DFT results

| Formula | Functional | Remark | Vibrational thermal conductivity at 300 K [W/(m K)] |
|---|---|---|---|
| Co0.52Fe0.36B0.12 metallic glass | r2SCAN meta-GGA | a learned potential made the glass; this method failed its lab check | 0.97 |
| Fe0.73B0.22Mo0.05 metallic glass | r2SCAN meta-GGA | a learned potential made the glass; this method failed its lab check | 0.90 |
| glassy Co<sub>50</sub>Fe<sub>21</sub>Si<sub>17</sub>Nb<sub>12</sub> | r2SCAN meta-GGA | a learned potential made the glass; this method failed its lab check | 0.83 |
| Fe0.62B0.24Co0.07Hf0.07 metallic glass | r2SCAN meta-GGA | a learned potential made the glass; this method failed its lab check | 0.78 |
| amorphous Fe74Si16Ta10 | r2SCAN meta-GGA | a learned potential made the glass; this method failed its lab check | 0.76 |
| amorphous Fe89Ta11 | r2SCAN meta-GGA | a learned potential made the glass; some cells are partly ordered; this method failed its lab check | 0.75 |